Formula & Space group & Functional & Electron mobility in the cell [cm²/Vs] & Hole mobility in the cell [cm²/Vs] \\
\hline
CsLaCdTe$_3$ & Cmcm & AMSET (on r²SCAN's bands) & 17.4 & 9.2 \\